compound & space group & system & method & remark & result \\
\hline
barium niobium ruthenium arsenide (BaNbRuAs₂) & I4̄m2, #119 & - & DFT (r2SCAN) & - & interband ε2 (0.5 eV) 30; interband ε2 (0.75 eV) 19; interband ε2 (1 eV) 17; interband ε2 (1.25 eV) 19; interband ε2 (1.5 eV) 13; interband ε2 (2 eV) 13 \\
strontium monoxide & - & thin (101̄1)-oriented layer, about 15 Å thick, with Se for the outermost O & DFT (PBEsol) & - & electron affinity 5.41 eV \\
V-Au compound V₆Au & R3̄, #148 & - & DFT (r2SCAN) & - & width of hyperbolic range 0.00 eV; mean interband ε2 from 800 to 2500 nm 68 \\
monoclinic zirconium(IV) oxide & - & Nb atom occupying a Zr lattice site paired with a Si atom occupying a Zr lattice site & PBE0 & some electrons of Nb_Zr–Si_Zr(-2) may be the host's own & binding energy (positive if they attract) (Nb_Zr(-1) + Si_Zr(-1) → Nb_Zr–Si_Zr(-2)) 0.02 eV \\
KOsOF4 & C2/m & - & DFT (r2SCAN) & - & quadrupole coupling size (O) 3.87 MHz; highest NQR line (O) 1.16 MHz \\
Na-Li-Ac-Bi compound NaLi₂AcBi₂ & P3̄m1, #164 & - & r2SCAN+rVV10 & - & distance to the next valence band 0.08 eV \\
silver zinc gallium selenide (AgZn₂GaSe₄) & I4̄2m, #121 & - & a symmetry test for polarity (on r2SCAN's structure) & - & ideal switching field 0 MV/cm \\
NaAg3SnSe4 & P-43m & - & DFT (r2SCAN) & doubtful & hole mass (harmonic mean over directions) 0.493 m_e \\